InN (F-43m), O on N's site, in equilibrium with the phases into which the crystal would decompose / r²SCAN with HSE06 band edges (remark: further charges may be stable; Its formation energy is below zero at every Fermi level, so either the crystal takes up this defect in bulk, or a competing phase that would limit it isn't listed) / formation energy (charge +1, Fermi level at VBM) -1.28 eV / formation energy (charge 0, Fermi level at VBM) -0.82 eV
zircon-type LuVO4, +2.4% uniaxial strain along [001] / DFT-HSE06 / computed bandgap 4.40 eV [experiment: unstrained LuVO4 (I41/amd): band gap 3.8 eV (single crystal)]
Cs2Zn4V4O15 (C2/c) / DFT-r2SCAN / principal component of the electric field gradient at the cesium site -5.41 ×10²¹ V/m² / η of the EFG at Cs 0.77 / absolute value of eQV_zz/h at the cesium nucleus 0.449 MHz / highest Cs NQR frequency 0.090 MHz
Rh7Ga (Fm-3m), +2.4% uniaxial strain along [001], other dimensions held / PET-MAD-S 1.6 (machine-learned potential) (remark: without LO-TO splitting) / highest optical phonon frequency at Γ 253 cm^-1
Cm2Cu2I (P-6m2) / r²SCAN+rVV10 / size of the spin moment μS per curium atom with spin-orbit interaction included 6.73 μB
RaPbSi2O6 (Cmcm), at 300 K / DFT-r2SCAN / phonon frequency at which cumulative κ_lat reaches 90% of the total 578 cm^-1
Y2ScMgC (P4/mmm) / DFT-r2SCAN / avg. Im ε_inter for λ from 800 to 2500 nm 18
Sr2PtHfO6 (C2/m), free holes / r²SCAN with spin–orbit coupling / Seebeck coefficient S at T = 600 K and doping concentration 1e+18 cm⁻³ 806 uV/K / Seebeck coefficient S at T = 600 K and doping concentration 1e+19 cm⁻³ 608 uV/K / Seebeck coefficient S at T = 600 K and doping concentration 1e+20 cm⁻³ 410 uV/K / Seebeck coefficient S at T = 600 K and doping concentration 1e+21 cm⁻³ 212 uV/K
LiMg2SbP (P3m1), (01-11) slab / r²SCAN+rVV10 (remark: perhaps lowered by a distortion) / γ_surf 0.35 J/m2
P4/nmm Ba2OTe(001) on Pnma SrCO3(101) / r²SCAN+rVV10 / work per unit area to separate the interface into two free surfaces 0.74 J/m2 / shortest nearest-neighbor distance across the interface 2.82 Å / interfacial dipole energy 0.57 eV
rhombohedral Bi2Te3 (R-3m), Zr on Bi's site / DFT-HSE06 (remark: further charges may be stable) / (1+/0) defect level above the top of the valence band 0.87 eV / (1+/0) defect level below the bottom of the conduction band 0.00 eV
Zr9Zn4O3 (P63/mmc) / DFT-r2SCAN / nearest-neighbour Zr–O distance 2.23 Å / first-neighbor distance r(Zn–Zn) 2.64 Å
C16H10Fe4O12S4 (P-1) / r²SCAN with spin–orbit coupling / spin splitting of the valence band 0.00 meV / linear spin-splitting coefficient for holes 0.00 eV Å / conduction-band spin splitting 0.00 meV / linear spin-splitting coefficient of the conduction band 0.00 eV Å
ZnCoTeO6 (P-31c) / r²SCAN+U (remark: without LO-TO splitting) / highest optical phonon frequency at Γ 699 cm^-1
CeZnGe (P63/mmc) / optB86b-vdW / E_f -0.57 eV per atom
CaGeSiO5 (C2/c) / DFT-r2SCAN / wavenumber ν̃ of the most intense IR line 812 cm^-1 / highest infrared intensity among the vibrational modes 875 km/mol / total intensity of the IR-active modes 6152 km/mol / max. polar LO freq. 1022 cm^-1